DFT results

Q: What does TASK give for a sheet of Bi2STeI2 (Pm) (3 layers)?
A: The theoretical band gap is 1.41 eV.

Q: What does r²SCAN+rVV10 give for a small electron polaron in Hg2As3Br (C2/c, No. 15) (remark: no self-trapped carrier was found)?
A: The trapping energy is 0.00 eV.

Task: estimate the r²SCAN+rVV10 result for (NH4)4P4S8·2H2O (Pbam).
Answer: electrons per atom (filled shells, N 2p) 4.2, band centre from the valence band top (filled shells, N 2p) -8.53 eV, electrons per atom (filled shells, H 1s) 0.4, band centre from the valence band top (filled shells, H 1s) -8.53 eV, electrons per atom (filled shells, P 3p) 2.5 and band centre from the valence band top (filled shells, P 3p) -4.52 eV

Task: estimate the r²SCAN+U+rVV10 shifted to the HSE06 gap result for Tl2In2CrCl6 (C2/m).
Answer: refractive index at long wavelengths 2.03, electronic permittivity 4.12, refractive index at 589 nm 2.12, birefringence at long wavelengths 0.080, birefringence at 589 nm 0.112 and onset of direct absorption at 1 per μm 2.55 eV

Task: estimate the r²SCAN+rVV10 result for K4CdAs2 (R-3m).
Answer: mean electron mass 0.27 electron masses

Task: estimate the hybrid DFT (HSE06) result for AcPO4 (P21/c, No. 14).
Answer: theoretical least direct gap 7.60 eV, theoretical band gap with spin-orbit coupling 7.48 eV and theoretical least direct gap with spin-orbit coupling 7.61 eV

Task: estimate the hybrid DFT (HSE06) result for HfThBr8 (I-4m2) (on the lattice of HfThCl8).
Answer: lowest optical phonon at the zone centre (negative if imaginary) -48.99 cm⁻¹

Q: What does Boltzmann equation in r²SCAN+rVV10 give for CdI2-type silicon(IV) sulfide (P-3m1, No. 164)?
A: The share of the lattice thermal conductivity that is tunnelling between modes at 300 K by the Boltzmann equation in r2SCAN is 0.57 %, the ratio of the best direction's lattice thermal conductivity to the worst's at 300 K by the Boltzmann equation in r2SCAN is 12.25, the lattice thermal conductivity in its worst direction at 300 K by the Boltzmann equation in r2SCAN is 2.90 W/(m K), the mean width of the phonons, as a share of their frequency, at 300 K by the Boltzmann equation in r2SCAN is 1.03 % and the mean lattice thermal conductivity in r2SCAN with dispersion forces at 300 K is 24.65 W/(m K).